Simulation summary

Q: What does r2SCAN+U give for ClFeLiMoO₄ (P2₁/m)?
A: The average Bader volume of Li is 3.3 Å^3, the average Bader volume of Fe is 10.0 Å^3, the average Bader volume of Mo is 10.9 Å^3, the average Bader volume of O is 16.7 Å^3 and the average Bader volume of Cl is 29.8 Å^3.

Q: What does r2SCAN and r2SCAN+rVV10 give for CdP₂Sn chalcopyrite (remark: signs depend on the cell's orientation)?
A: The Pockels tensor component r63 (electronic part) is -4.66 pm/V and the Pockels tensor component r41 (electronic part) is -4.54 pm/V.

Q: What does r2SCAN meta-GGA give for MnNi₂Te₃ (P2₁/m) (remark: the magnetic order is undecided)?
A: The largest atom-resolved magnetic moment is 3.85 μB, the net magnetization is 0.00 T, the modulus of the electron spin polarization P(EF) is 0.00 % and the lowest energy among non-FM spin configurations, referenced to FM is -3 meV per magnetic atom.

Task: estimate the r2SCAN meta-GGA result for AlBa₃GaSn₂ (Imm2).
Answer: formation energy per atom -0.69 eV atom⁻¹

Q: What does HSE06 hybrid DFT give for CaB3O4(OH)3·H2O (P21)?
A: The calculated lowest direct bandgap is 7.60 eV and the calculated band gap including spin-orbit coupling is 7.57 eV.

Q: What does r2SCAN meta-GGA give for HfO₆RaTe (P3̄1c)?
A: The energy above the convex hull is 0.0 meV per atom, the E_coh per atom is 5.55 eV atom⁻¹, the ρ is 6.94 g/cm^3 and the DFT+SOC formation energy is -2.525 eV atom⁻¹.

Q: What does r2SCAN+U give for CrF₆Zn₂ (P2₁/c)?
A: The me* is 0.60 m0.

Task: estimate the r2SCAN meta-GGA result for CaCoN (P4₂/mmc).
Answer: compression modulus 109 GPa

Q: What does HSE06+D3 give for wurtzite CdTe?
A: The total magnetic moment per atom is 0.00 μ_B/atom.

Q: What does DFT (PBEsol) give for a Br₄Cl₂Rb₂Te(101) slab (I4/m) (18.3-Å-thick slab)?
A: The valence band maximum below the vacuum level is 6.03 eV.

Q: What does r2SCAN meta-GGA give for GeLa₄Pd₃ (Pmm2)?
A: The 400–700 nm absorption cross section per volume of a sphere in water in the small-particle limit is 19 μm²/μm³ and the 700–1350 nm absorption cross section per volume of a sphere in water in the small-particle limit is 5.8 μm²/μm³.

Task: estimate the r2SCAN+rVV10 result for Er₅Si₃ (P6₃/mcm).
Answer: formation energy per atom -0.81 eV atom⁻¹

Task: estimate the r2SCAN meta-GGA result for BMoRu (Pnma) (remark: metallic, and in good metals electrons carry most of the heat).
Answer: bulk modulus divided by modulus of rigidity 2.03, longitudinal sound velocity 7.15 km s⁻¹, S-wave velocity VS 3.90 km s⁻¹, Debye sound velocity vD 4.35 km s⁻¹, θD 571 K and κ_min 1.6 W m-1 K-1

Q: What does r2SCAN with HSE06 band edges give for Li on Sr's site in Sr2RhSbO6 (P21/c)?
A: The (−1/0) level relative to the valence band maximum is 0.12 eV and the (−1/0) level's depth below the conduction band minimum is 1.91 eV.

Q: What does r2SCAN+rVV10 give for SrCaTe2 (R-3m)?
A: The energy above the convex hull is 6 meV per atom, the E_coh per atom is 4.27 eV atom⁻¹, the ρ is 4.62 g/cm^3 and the DFT+SOC formation energy is -1.968 eV atom⁻¹.

Q: What does r2SCAN + SOC give for ordered Ba₀.₈Sr₀.₂Te (I4/mmm)?
A: The spin splitting of the valence band is 0.00 meV, the valence-band spin-splitting coefficient α is 0.00 eV Å, the conduction-band spin splitting Δc is 0.00 meV and the spin-splitting coefficient αCB is 0.00 eV Å.